Calculated properties

ThCr2Si2-type Co2SrP2 by GGA-PBE => unit-cell volume (Z = 2) 166.4 Å³, volume per atom 16.64 Å³
ordered Sr0.75Ca0.25H2 [No. 139] by r²SCAN+D3(BJ)-ATM => volume of the unit cell 375.0 Å³, number of atoms in the cell 24, volume per atom 15.62 Å³